According to r²SCANh, NaBaP [P-62m] has a unit cell volume (Z = 3) of 256.3 Å³.
At the r²SCAN+rVV10 level, monoclinic Sn₃MoO₆ [C2/c] shows a unit cell volume (80 atoms) of 1299 Å³.
According to DFT-r2SCAN, KHClF [Ima2] has a unit cell volume of 310.2 Å³, a number of atoms in the cell of 16 and a volume per atom of 19.39 Å³.
According to SCAN, trigonal Ga₃As₂Sb [P3m1] has a unit cell volume of 148.1 Å³ and a number of formula units Z of 1.
At the DFT-r2SCAN level, Ti5Pd3 [P4/mmm] shows a unit cell volume (8 atoms) of 127.0 Å³.
At the PET-OMat-S (machine-learned potential) level, rhombohedral In₆AlP₅As₂ [R3m] shows a unit cell volume (hexagonal axes) of 1111 Å³ and a number of formula units Z of 3.
At the DFT-PBEsol level, tetragonal Cs₂SeF₂Cl₄ [I4/mmm] shows a unit cell volume (Z = 2) of 506.8 Å³.
According to rVV10, rhombohedral Ta₂Cr₂O₁₁ [R3̄m] has a unit cell volume (hexagonal axes) of 653.8 Å³ and a number of formula units Z of 3.
At the HSEsol level, rhombohedral LuAlN₂ [R3̄m] shows a unit cell volume (hexagonal axes) of 127.6 Å³ and a number of formula units Z of 3.
According to DFT-PBEsol, NiSb2 [Pnnm] has a unit cell volume (Z = 2) of 123.8 Å³.
According to DFT-PBEsol, orthorhombic Pd₄AuCuSn₂ [Amm2] has a unit cell volume of 253.2 Å³, a number of atoms in the cell of 16 and a volume per atom of 15.83 Å³.
According to r²SCAN+D3(BJ), 1T-HfS2 [P-3m1] has a unit cell volume of 66.53 Å³ and a number of atoms in the cell of 3.
At the r²SCAN+rVV10 level, monoclinic NaTlBeCl₄ [P2₁/m] shows a unit cell volume of 332.6 Å³ and a number of atoms in the cell of 14.
At the r²SCAN+U+rVV10 level, monoclinic MnIBr₂ [Cm] shows a unit cell volume of 481.4 Å³, a number of formula units Z of 4 and a volume per atom of 30.09 Å³.
According to DFT-r2SCAN, Ca2TaO4 [Pbca] has a unit cell volume (Z = 4) of 373.0 Å³.
At the DFT-r2SCAN level, monoclinic Li₈(O₂)(PO₄)₂ [C2/m] shows a unit cell volume (Z = 2) of 396.4 Å³ and a volume per atom of 9.910 Å³.
According to rev-vdW-DF2, orthorhombic Mg₃Sn₅O₈ [Cmm2] has a unit cell volume (32 atoms) of 575.9 Å³.
According to r²SCAN+rVV10, orthorhombic Rb₂NiO₃ [Cmcm] has a unit cell volume of 384.7 Å³ and a number of formula units Z of 4.
At the DFT-PBEsol level, orthorhombic Hg₃ZnTe₄ [Amm2] shows a unit cell volume of 523.6 Å³ and a number of atoms in the cell of 16.
At the PBEsol+U level, trigonal BaFeTeO₆ [P312] shows a unit cell volume (Z = 1) of 132.9 Å³ and a volume per atom of 14.77 Å³.
According to DFT-PBEsol, trigonal Ba₂SnTe₃ [P3̄m1] has a unit cell volume (Z = 1) of 229.8 Å³.
At the r²SCAN+SOC level, orthorhombic PdInSn [Cmmm] shows a unit cell volume of 259.1 Å³ and a number of atoms in the cell of 12.
According to DFT-r2SCAN, Ag2Cu3CoSn2 [Pm] has a unit cell volume (8 atoms) of 122.8 Å³.
According to DFT (LDA), rhombohedral Na₂TaNbO₆ [R3̄] has a unit cell volume (hexagonal axes) of 345.3 Å³, a number of formula units Z of 3 and a volume per atom of 11.51 Å³.